Simulation summary

ErCo3B2 [P6/mmm] by DFT (r2SCAN) -> imaginary part of the interband dielectric function at 0.5 eV 42, imaginary part of the interband dielectric function at 0.75 eV 40, imaginary part of the interband dielectric function at 1 eV 35, imaginary part of the interband dielectric function at 1.25 eV 28, imaginary part of the interband dielectric function at 1.5 eV 26, imaginary part of the interband dielectric function at 2 eV 19
Al4PAsSb2 [R3m] by DFT (PBEsol) -> computed energy band gap 0.48 eV
Au2YLa [P4/mmm] by DFT (r2SCAN) -> D(EF) 0.59 per eV per atom
Al2Si2O7 [C2/c], Mg on Al's site, in the growth that favours it most by r2SCAN with HSE06 band edges (remark: further charges may be stable) -> formation energy at the VBM for charge state 0 1.33 eV, formation energy at the VBM for charge state -1 3.63 eV
Co2RbO4 [Pmmn] by r2SCAN+U -> convex hull distance ΔE_hull 0.0 meV/atom, D_calc 4.89 g cm⁻³
orthorhombic TiGd2O5, neutral V_Gd defect, 4c site (0.11, 0.25, 0.22), under Gd-rich conditions by DFT (r2SCAN) -> formation enthalpy 13.78 eV
SrSbSe2F [P4/nmm] by HSE06 with spin–orbit coupling -> intrinsic S at T = 600 K (DOS scattering model) 40 μV/K, intrinsic S at T = 900 K (DOS scattering model) 44 μV/K
SnBi2Ag3Te6 [C2/m] by r2SCAN+rVV10 -> EFG tensor eigenvalue Vzz for Bi -1.70 ×10²¹ V/m², quadrupole asymmetry parameter for bismuth 0.22, size of the Bi NMR quadrupolar coupling CQ 17.3 MHz, highest Bi NQR frequency 2.88 MHz, EFG tensor eigenvalue Vzz for Sn 0.85 ×10²¹ V/m², quadrupole asymmetry parameter for tin 0.58
InZn3Sr2 [Cm] by DFT (r2SCAN) -> real relative permittivity (n² − k²) at 633 nm -9.7, imaginary part of the dielectric function at 633 nm 20
Pd3WSe5 [R3] by DFT (r2SCAN) -> lowest Γ-point phonon frequency excluding acoustic modes (imaginary reported as negative) 32.94 cm^-1
FeSe2 (iron diselenide) [P-3m1], double counting: fixed, kelvin: 600 by PBEsol+DMFT at 600 K with a fixed double counting -> magnetic-ion character at the poorer band edge in DMFT, set to 0 if gapless or if a wide band determines the gap 0.00 %
CuNb [P4/mmm] by DFT (PBEsol) -> mean atomic volume 14.4 Å^3/atom
Sc4In5Ga2 [P2/m] by DFT (r2SCAN) -> EFG tensor eigenvalue Vzz for Ga -2.44 ×10²¹ V/m², quadrupole asymmetry parameter for gallium 0.55, size of the Ga NMR quadrupolar coupling CQ 10.1 MHz, highest Ga NQR frequency 5.30 MHz
Cr2PdBaO8 [P-3] by r2SCAN shifted to the HSE06 gap -> computed absorption onset relative to the band gap 0.46 eV, absorption threshold for vertical transitions at α = 10 μm⁻¹ 2.84 eV, α at 589 nm (direct transitions only) 0.00 per μm, maximum theoretical PV efficiency for a 0.5-micrometer-thick absorber (direct absorption only) 6.0 %
ZrPd2Zn [Pmmn] by DFT (r2SCAN) -> elastic tensor component C44 36.2 GPa, elastic tensor component C55 27.0 GPa, elastic tensor component C66 34.1 GPa
LuY2La3Se3S3 [Cm] by DFT (PBEsol) -> mean atomic volume 23.4 Å^3/atom
α-Ga4GeO8 by DFT (r2SCAN) -> average linear thermal expansion coefficient at 100 K 1.1 ppm/°C, average linear thermal expansion coefficient at 200 K 3.2 ppm/°C, average linear thermal expansion coefficient at 300 K 4.6 ppm/°C, average linear thermal expansion coefficient at 400 K 5.4 ppm/°C, average linear thermal expansion coefficient at 500 K 5.9 ppm/°C, average linear thermal expansion coefficient at 700 K 6.4 ppm/°C
C3H9Al3NO14P3 [Cc] by r2SCAN+rVV10 -> Bader volume averaged over N sites 11.6 Å3, Bader volume averaged over H sites 5.3 Å3, Bader volume averaged over Al sites 3.4 Å3, Bader volume averaged over C sites 8.4 Å3, Bader volume averaged over P sites 2.6 Å3, Bader volume averaged over O sites 16.8 Å3
YIrBi [F-43m] by r2SCAN+rVV10 -> wavelength of the reflectance dip 520 nm, reflectance at the local minimum of the reflection spectrum 34 %
PdTaTe4 [Cm], +1% biaxial (100) strain at constant perpendicular cell length by DFT (LDA) -> DOS within ~0.2 eV of EF 0.570 states/eV per atom
Sr2BiSbO6 [R-3] by DFT (PBEsol) -> ε(0) 30.0
Sr4CaCdN2Bi2 [P4/mmm], m/n superlattice, m = 1, n = 1 by DFT (r2SCAN) -> D_calc 6.008 g cm⁻³, average nearest-neighbor distance ⟨dNN⟩ 2.686 Å, cell parameter a 5.304 Å, c-axis length 9.323 Å, average distance between Ca and its 2 nearest neighbours 2.401 Å, average distance between Cd and its 2 nearest neighbours 2.261 Å
Sn(100) contact to antimonene monolayer by r2SCAN+rVV10 -> rigid work of separation 0.452 J/m², interlayer distance 3.086 Å, contact work function 4.173 eV
Cd3Cs2Te4 [Ibam], r2SCAN+rVV10 optimized structure by hybrid DFT (HSE06) -> computed energy band gap 2.49 eV [experiment: band gap = 2.45 eV (direct)]
Y2Ru3Ga [P63/mmc] by DFT (r2SCAN) -> imaginary part of the interband dielectric function at 3 eV 17, imaginary part of the interband dielectric function at 5 eV 7.0
P0.25Cu1.75O [Pn-3m], configurationally random alloy by hybrid DFT (HSE06) (remark: The cell didn't keep the structure that is given, since its atoms moved up to 1.4 Å from their sites, so its values are those of a distorted form) -> computed energy band gap 0.28 eV
SnGaSr2P [P21/m] by r2SCAN+rVV10 -> imaginary part of the interband dielectric function at 0.5 eV 0.01, imaginary part of the interband dielectric function at 0.75 eV 2.9, imaginary part of the interband dielectric function at 1 eV 12, imaginary part of the interband dielectric function at 1.25 eV 13, imaginary part of the interband dielectric function at 1.5 eV 13, imaginary part of the interband dielectric function at 2 eV 9.9
Sm2SiO4Te [Pbcm], 600 K by DFT (r2SCAN) -> lattice component of thermal conductivity (κl) 1.5 W/m-K, lattice thermal conductivity κl in the absence of isotopic disorder 1.5 W/m-K, κL at 100 nm grain size 1.3 W/m-K, phonon thermal diffusivity 0.60 mm²/s, volumetric heat capacity at constant volume 2.46 MJ/(m³ K), anharmonic linewidth/frequency (heat-capacity-weighted, %) 3.7
Ag2ScInTe4 [I-4] by r2SCANh -> computed direct gap Eg^dir 2.13 eV, D_calc 5.40 g cm⁻³, energy relative to competing phases 79 meV/atom
NbRu3P2 [Pmc21] by DFT (r2SCAN) (remark: metallic, and in good metals electrons carry most of the heat) -> B/G 2.57, longitudinal speed of sound 6.52 km/s, transverse acoustic velocity 3.30 km/s, vm 3.70 km/s, Debye temp. 461 K, κL,min 1.3 W/m-K
Al2GaP3 [Immm] by DFT (LDA) -> ΔHf -0.27 eV atom⁻¹
AgCo4NbTi2 [P2/m] by PBEsol+DMFT -> largest long-lived d-shell local moment in the paramagnetic state 0.429 μB, maximum short-time (τ = 0) d-shell moment 1.746 μB, QP mass enhancement 1.522